Calculated properties

crystal & symmetry & method & n-type Fermi-level limit below the conduction band edge [eV] \\
\hline
orthorhombic Ba$_{2}$SiO$_{4}$ & Pnma & r²SCAN with HSE06 band edges & 0.96 \\